Crystal & Space group & Case & Theory & Result & expt. \\
\hline
Ca3Y3Bi2Se4 & P-3m1 & - & rev-vdW-DF2 & calculated density 5.72 g/cm^3; E_hull (compound itself excluded from the hull) 21 meV per atom; D(EF) 0.22 per eV per atom & - \\
BaTh2NpN5 & Immm & - & r²SCAN & Np 6d PDOS per atom integrated over occupied states 1.7; barycentre of the filled part of the Np 6d band referenced to the valence band edge Ev -4.11 eV; Np 5f PDOS per atom integrated over occupied states 3.8; barycentre of the filled part of the Np 5f band referenced to the valence band edge Ev -2.02 eV; N 2p PDOS per atom integrated over occupied states 3.9; barycentre of the filled part of the N 2p band referenced to the valence band edge Ev -2.98 eV & - \\
CrCo4 (120) surface & I4/m & - & r²SCAN & vacuum work function 4.25 eV & - \\
CoC2N4H2 & Pnnm & - & r²SCAN & minimum N–H interatomic distance 1.02 Å; minimum C–N interatomic distance 1.17 Å; minimum Co–N interatomic distance 2.05 Å & - \\
CsClF & I4/mmm & - & HSE & formation enthalpy -1.86 eV/atom & - \\
Cd5V3O(PO4)6 & C2/c & - & r2SCAN+U shifted to the HSE06 gap & direct-transition absorption onset at α = 1 × 10⁴ cm⁻¹ 3.26 eV; calculated absorption threshold measured from the band-gap energy 0.01 eV; direct-transition absorption onset at α = 10 × 10⁴ cm⁻¹ 5.16 eV; coefficient of direct absorption for 589 nm light 0.00 per μm; ideal solar cell efficiency for a 0.5 μm thick absorber with direct absorption only 0.7 % & - \\
RbRu(NH3)6(ClO4)2Cl2 & R-3 & - & r2SCAN+rVV10 & net magnetization 0.030 T & - \\
Ba2Pd6GeAs & R-3m & - & GGA-PBEsol & B0 97 GPa & - \\
MoS2 & P63/mmc & - & HSE06 + spin-orbit coupling & ni at 900 K 3.5e+15 cm^-3 & - \\
Fm-3m Pt(111) on Pn-3m SiC2N4(111) & - & - & r2SCAN+rVV10 & minimum atom–atom distance between film and substrate 2.10 Å & - \\
ScHf3Al8 & R3m & - & r²SCAN & Sc 3d PDOS per atom integrated over occupied states 1.9; centroid of the occupied Sc 3d PDOS (EF = 0) -1.73 eV; Hf 5d PDOS per atom integrated over occupied states 3.2; centroid of the occupied Hf 5d PDOS (EF = 0) -2.04 eV; Al 3p PDOS per atom integrated over occupied states 2.3; centroid of the occupied Al 3p PDOS (EF = 0) -3.99 eV & - \\
FrSmO2 & R-3m & - & r²SCAN & VB1–VB2 splitting 0.08 eV & - \\
Cd2Mn(PO4)2 & P-1 & - & r2SCAN+U & minimum P–O interatomic distance 1.54 Å; minimum Mn–O interatomic distance 2.11 Å; minimum Cd–O interatomic distance 2.21 Å & - \\
Ba3NiO4 & I4/mmm & - & r2SCAN+rVV10 & shear elastic modulus 39 GPa; Young modulus 104 GPa & - \\
CsPbBr3 & P4/mbm & electrons & r2SCAN + spin-orbit coupling & maximum S²σ/τ at 600 K for abs(S) ≥ 100 μV/K 5.2 ×10¹⁰ W/(m K² s); maximum S²σ/τ at 900 K for abs(S) ≥ 100 μV/K 11 ×10¹⁰ W/(m K² s) & - \\
ordered Cs0.5Rb0.5C & Pnma & - & r²SCAN & EFG Vzz (Cs) -2.85 ×10²¹ V/m²; (Vxx − Vyy)/Vzz at the Cs site 0.76; absolute value of eQV_zz/h at the cesium nucleus 0.236 MHz; highest-frequency Cs NQR line 0.047 MHz; EFG Vzz (Rb) -3.95 ×10²¹ V/m²; (Vxx − Vyy)/Vzz at the Rb site 0.75 & - \\
Pd5Sb2 & P63cm & - & r²SCAN & worst-axis resistivity scaling figure of merit ρ0 × λ 41.3 ×10⁻¹⁶ Ω m² & - \\
CoPd & P4/nmm & - & HISS & magnetic moment per atom 1.16 Bohr magnetons per atom & CoPd (Fm-3m): saturation moment per atom = 1.16 μB (extrapolated to 0 K and infinite field, magnetic induction) \\
CaHfO3 (100) surface & I4/mcm & - & r²SCAN & surface energy σ 1.38 J/m^2 & - \\
K2CdGeO4 (100) surface & I-4 & 11.8 Å film & HSE & conduction band minimum below the vacuum level 2.73 eV & - \\
C19H17BrO2 & P2_1 & - & r2SCAN+rVV10 & energy above the convex hull 176 meV per atom; cohesive energy 5.07 eV/atom; calculated density 1.55 g/cm^3 & - \\
NbRhIrCu & F-43m & - & r²SCAN & ε″ (interband, 0.5 eV) 61; ε″ (interband, 0.75 eV) 53; ε″ (interband, 1 eV) 49; ε″ (interband, 1.25 eV) 42; ε″ (interband, 1.5 eV) 43; ε″ (interband, 2 eV) 28 & - \\
RuCuSn4 & I4/mcm & - & r²SCAN & 400–700 nm absorption cross section per volume of a sphere in water in the small-particle limit 8.5 μm²/μm³; 700–1350 nm absorption cross section per volume of a sphere in water in the small-particle limit 4.0 μm²/μm³ & - \\
TlU(AsO4)2 & P-3m1 & - & r2SCAN+U & energy above the convex hull 37 meV per atom; calculated density 5.45 g/cm^3 & - \\